Calculated properties

CuPd$_{6}$Y (P4/mmm, No. 123)
functional: DFT-r2SCAN
plasma energy ħω_p: 4.04 eV
rms band velocity at the Fermi level: 3.28 ×10⁵ m/s
ρ$_{0}$ × λ: 12.4 ×10⁻¹⁶ Ω m²
min. plasma freq.: 3.61 eV
maximum plasma frequency: 4.24 eV
product of resistivity and electron mean free path along the most favourable axis: 11.9 ×10⁻¹⁶ Ω m²

Zn$_{4}$Au$_{5}$ (P6$_{3}$/mcm, No. 193)
functional: DFT-r2SCAN
plasma energy ħω_p: 6.27 eV
rms band velocity at the Fermi level: 10.4 ×10⁵ m/s
ρ$_{0}$ × λ: 13.9 ×10⁻¹⁶ Ω m²
min. plasma freq.: 6.25 eV
maximum plasma frequency: 6.29 eV
product of resistivity and electron mean free path along the most favourable axis: 13.1 ×10⁻¹⁶ Ω m²